Computed values

| Compound | Space group | Case | Functional | Seebeck coefficient at 300 K (doping 1e+18 per cm³) [μV/K] | Seebeck coefficient at 300 K (doping 1e+19 per cm³) [μV/K] | Seebeck coefficient at 300 K (doping 1e+20 per cm³) [μV/K] | Seebeck coefficient at 300 K (doping 1e+21 per cm³) [μV/K] |
|---|---|---|---|---|---|---|---|
| AlS4Ta | P2/m | holes | HSE06+SOC | 471 | 280 | 133 | 58 |
| Nd4O4Se3 | Amm2 | conduction electrons | r²SCAN+SOC | -468 | -276 | -126 | -37 |